When Se-site F in barium mercury selenide (BaHgSe₂) [Pmc2₁, orthorhombic] (site 2b at 0.5 0.02 0.28) is calculated with r2SCAN+rVV10 with HSE06 band edges, the transition level (+/-) above E_v is 1.06 eV and the transition level (+/-) below E_c is 0.50 eV.
When a Ge monovacancy in SnGeO₄ [Cmmm, orthorhombic] is calculated with hybrid DFT (HSE06), the transition level (3-/4-) above E_v is 2.24 eV and the transition level (3-/4-) below E_c is 0.72 eV.
Experiment gives Si (Fd-3m) a defect level above the valence band of 1.056 eV (for P, donor) and a defect level below the conduction band of 0.05 eV (for P, donor, substitutional). When substitutional P in hexagonal diamond silicon [P6₃/mmc, hexagonal] is calculated with hybrid DFT (HSE06), the donor level (+/0) above E_v is 0.94 eV and the donor level (+/0) below E_c is 0.03 eV.
When Al-site C neighboring an O monovacancy in corundum (alumina) is calculated with hybrid DFT (HSE06) (remark: C_Al–v_O(-1) can rearrange into a lower defect; C_Al–v_O(-2) can rearrange into a lower defect; C_Al–v_O can rearrange into a lower defect), the double acceptor level (-/2-) above E_v is 6.59 eV and the double acceptor level (-/2-) below E_c is 1.52 eV.
We ran r2SCAN+rVV10 with HSE06 band edges on a Ge monovacancy in InGeS₃ [P3̄1m, trigonal] (remark: further charges may be stable) and found that its double donor level (2+/+) above E_v is 0.52 eV, its double donor level (2+/+) below E_c is 1.39 eV, its donor level (+/0) above E_v is 0.78 eV, its donor level (+/0) below E_c is 1.13 eV, its transition level (0/2-) above E_v is 1.19 eV and its transition level (0/2-) below E_c is 0.72 eV.
When Mg-site Nd in magnesium imide [P6/m, hexagonal] (site 6j at 0.07 0.43 0) is calculated with hybrid DFT (HSE06) (remark: 4f levels left out), the donor level (+/0) above E_v is 3.39 eV and the donor level (+/0) below E_c is 0.12 eV.
When V on Cu's site in Cu2Ga2TeS3 [C2] is calculated with hybrid DFT (HSE06), the transition level (+/-) above E_v is 1.41 eV and the transition level (+/-) below E_c is 0.36 eV.
When S on F's site in LiTiF5 [C2/c] (site 4e at 0 0.93 0.25) is calculated with DD-RSH-CAM (remark: further charges may be stable), the transition level (3+/0) above E_v is 6.35 eV, the transition level (3+/0) below E_c is 4.45 eV, the acceptor level (0/-) above E_v is 7.43 eV and the acceptor level (0/-) below E_c is 3.38 eV.
We ran r2SCAN+rVV10 with HSE06 band edges on a Cd monovacancy in cadmium zinc telluride (Cd₄ZnTe₅) [R3m, rhombohedral] (site 3a at 0 0 0.4) (remark: further charges may be stable) and found that its double acceptor level (-/2-) above E_v is 0.71 eV and its double acceptor level (-/2-) below E_c is 0.86 eV.
We ran DD-RSH-CAM on Cu on the Zn site in CZTS [Pmn2₁, orthorhombic] and found that its acceptor level (0/-) above E_v is 0.92 eV and its acceptor level (0/-) below E_c is 0.77 eV.
We ran DD-RSH-CAM on Si on B's site in Cu2B2SeS3 [C2] and found that its transition level (+/-) above E_v is 2.31 eV and its transition level (+/-) below E_c is 0.58 eV.
When a S monovacancy in silver cadmium indium sulfide (AgCd₂InS₄) [I4̄2m, tetragonal] is calculated with hybrid DFT (HSE06), the transition level (2+/0) above E_v is 0.80 eV and the transition level (2+/0) below E_c is 0.96 eV.
We ran hybrid DFT (HSE06) on La on Hf's site next to a vacancy of O in monoclinic HfO2 [P21/c] (remark: at or just beyond a band edge in HSE06) and found that its triple acceptor level (2-/3-) above E_v is 5.73 eV and its triple acceptor level (2-/3-) below E_c is -0.04 eV.
We ran DD-RSH-CAM on an O monovacancy in NaCa₂IO₆ [P2₁/c, monoclinic] (site 4e at 0.18 0.17 0.45) (remark: further charges may be stable) and found that its double donor level (2+/+) above E_v is 3.45 eV, its double donor level (2+/+) below E_c is 3.64 eV, its donor level (+/0) above E_v is 3.71 eV and its donor level (+/0) below E_c is 3.38 eV.
We ran DD-RSH-CAM on an O monovacancy in monocalcium aluminate [P2₁/m, monoclinic] (site 2e at 0.64 0.25 0.07) (remark: further charges may be stable) and found that its double donor level (2+/+) above E_v is 5.04 eV, its double donor level (2+/+) below E_c is 3.74 eV, its donor level (+/0) above E_v is 5.61 eV and its donor level (+/0) below E_c is 3.17 eV.
When O-site C in strontium orthogermanate [Fddd, orthorhombic] is calculated with hybrid DFT (HSE06) (remark: further charges may be stable), the donor level (+/0) above E_v is 3.08 eV, the donor level (+/0) below E_c is 2.15 eV, the acceptor level (0/-) above E_v is 3.76 eV, the acceptor level (0/-) below E_c is 1.48 eV, the double acceptor level (-/2-) above E_v is 4.90 eV and the double acceptor level (-/2-) below E_c is 0.33 eV.